First-principles data

At the r2SCAN+U level, CaCrTi(PO₄)₃ (R3c) (300 K) shows a lattice heat conductivity of 1.9 W/(m·K), a monoisotopic lattice thermal conductivity of 1.9 W/(m·K), a lattice thermal conductivity at a grain size of 100 nm of 1.8 W/(m·K), a thermal diffusivity α (lattice only) of 0.90 mm²/s, an isochoric heat capacity per unit volume of 2.13 MJ/(m³ K) and a heat-capacity-weighted anharmonic linewidth-to-frequency ratio in percent of 3.8. At the r²SCAN level, La3BiO6 (R-3) shows a wavenumber of the most intense Raman band of 292 cm-1, a percentage share of the strongest Raman line in the spectrum's area of 17, a Raman efficiency dS/dΩ of the most intense line of 190 ×10⁻⁹ per cm per sr, a total Raman scattering efficiency S of 1100 ×10⁻⁹ per cm per sr and a mean ε_∞ of 4.50.